{"compound": "monoclinic As2Se3", "space_group": "P21/c", "system": "Sn on As's site, site 4e at 0.37 0.2 0.76", "method": "DFT-HSE06", "transition level above valence band (+1/0) [eV]": 0.75, "transition level below conduction band (+1/0) [eV]": 1.32, "transition level above valence band (0/-1) [eV]": 0.84, "transition level below conduction band (0/-1) [eV]": 1.23}
{"compound": "ordered Hf0.5Zr0.5O2", "space_group": "Pc", "system": "Sr_Hf-W_Hf complex, ordered arrangement of the alloy atoms", "method": "DFT-HSE06", "transition level above valence band (0/-1) [eV]": 3.43, "transition level below conduction band (0/-1) [eV]": 2.16, "transition level above valence band (-1/-2) [eV]": 3.90, "transition level below conduction band (-1/-2) [eV]": 1.68, "transition level above valence band (-2/-3) [eV]": 4.92, "transition level below conduction band (-2/-3) [eV]": 0.66}
{"compound": "Sr2LaGaO5", "space_group": "Fmmm", "system": "V_Sr, Wyckoff position 8f (0.25, 0.25, 0.25)", "method": "r2SCAN with HSE06 band edges", "remark": "further charges may be stable", "transition level above valence band (+2/-1) [eV]": 0.09, "transition level below conduction band (+2/-1) [eV]": 4.90, "transition level above valence band (-1/-2) [eV]": 0.91, "transition level below conduction band (-1/-2) [eV]": 4.08}
{"compound": "Ga4As3P", "space_group": "P-43m", "system": "As vacancy", "method": "r2SCAN with HSE06 band edges", "transition level above valence band (+3/+1) [eV]": 0.01, "transition level below conduction band (+3/+1) [eV]": 1.66, "transition level above valence band (+1/-1) [eV]": 0.70, "transition level below conduction band (+1/-1) [eV]": 0.97, "transition level above valence band (-1/-2) [eV]": 1.57, "transition level below conduction band (-1/-2) [eV]": 0.10}
{"compound": "CdZn3Te4", "space_group": "P-43m", "system": "Li on Cd's site", "method": "DFT-HSE06", "transition level above valence band (0/-1) [eV]": 0.08, "transition level below conduction band (0/-1) [eV]": 1.96}
{"compound": "c-boron nitride", "system": "Cu_i", "method": "r2SCAN with HSE06 band edges", "transition level above valence band (+2/+1) [eV]": 0.29, "transition level below conduction band (+2/+1) [eV]": 5.51, "transition level above valence band (+1/0) [eV]": 4.57, "transition level below conduction band (+1/0) [eV]": 1.23}
{"compound": "ordered CdTe0.5Se0.5", "space_group": "I-42d", "system": "Se_i", "method": "DFT-HSE06", "transition level above valence band (+2/0) [eV]": 0.29, "transition level below conduction band (+2/0) [eV]": 1.18}
{"compound": "amorphous HfAl2O5", "system": "Sn on Hf's site, mean over sites", "method": "DFT-HSE06", "remark": "this method failed its lab check; a learned potential made the glass; the carrier often lies away from the defect", "transition level above valence band (+1/0) [eV]": 0.92, "transition level below conduction band (+1/0) [eV]": 4.81}
{"compound": "orthorhombic zinc silicon nitride", "system": "V_N, crystallographic site 4a located at 0.11, 0.15, 0.41", "method": "DFT-HSE06", "remark": "further charges may be stable", "transition level above valence band (+3/+1) [eV]": 0.88, "transition level below conduction band (+3/+1) [eV]": 3.95, "transition level above valence band (+1/0) [eV]": 3.65, "transition level below conduction band (+1/0) [eV]": 1.18, "transition level above valence band (0/-1) [eV]": 3.93, "transition level below conduction band (0/-1) [eV]": 0.90}
{"compound": "ferroelectric LN", "space_group": "R3c", "system": "V_Nb", "method": "r2SCAN with HSE06 band edges", "remark": "further charges may be stable", "transition level above valence band (+2/0) [eV]": 1.53, "transition level below conduction band (+2/0) [eV]": 3.50, "transition level above valence band (0/-5) [eV]": 2.44, "transition level below conduction band (0/-5) [eV]": 2.59}
{"compound": "wurtzite aluminum nitride", "system": "Si_Al-Zr_Al complex", "method": "DFT-r2SCAN", "remark": "the host may rearrange around Si_Al–Zr_Al(-1)", "transition level above valence band (0/-1) [eV]": 4.41}
{"compound": "bixbyite In2O3", "space_group": "Ia-3", "system": "Si on In's site next to Si on In's site", "method": "PBE0", "transition level above valence band (+3/+2) [eV]": 0.66}
{"compound": "CaCuAs", "space_group": "P6_3/mmc", "system": "Se_As", "method": "DFT-HSE06", "transition level above valence band (+1/0) [eV]": 0.49, "transition level below conduction band (+1/0) [eV]": 0.02}
{"compound": "MgHg2S3", "space_group": "Cmc21", "system": "Mg vacancy", "method": "r2SCAN+rVV10 with HSE06 band edges", "remark": "further charges may be stable", "transition level above valence band (+4/+2) [eV]": 0.41, "transition level below conduction band (+4/+2) [eV]": 1.34, "transition level above valence band (+2/0) [eV]": 0.83, "transition level below conduction band (+2/0) [eV]": 0.92, "transition level above valence band (0/-2) [eV]": 1.01, "transition level below conduction band (0/-2) [eV]": 0.74}
{"compound": "β-TeO2", "space_group": "Pbca", "system": "Al on Te's site", "method": "DFT-HSE06", "remark": "further charges may be stable", "transition level above valence band (0/-1) [eV]": 0.66, "transition level below conduction band (0/-1) [eV]": 2.63}
{"compound": "Sr3Ga2O6", "space_group": "I4/mmm", "system": "N_O, Wyckoff position 8g (0, 0.5, 0.08)", "method": "r2SCAN with HSE06 band edges", "transition level above valence band (0/-1) [eV]": 2.15, "transition level below conduction band (0/-1) [eV]": 0.71}